* HNaO9Si3Sr2 in No. 2: r²SCAN shear modulus of elasticity 40 GPa, elastic modulus 102 GPa
* Cs5RbBi2 in P-6m2: HSE calculated lowest direct bandgap 0.57 eV, calculated band gap with SOC 0.00 eV
* C14H8S4 in P-1: r2SCAN+rVV10 calculated band gap 2.01 eV
* BiO6SbSr2 in No. 12: SevenNet-l3i5 (machine-learned potential) softest optical mode frequency at q = 0 (negative if unstable) 74.03 cm^-1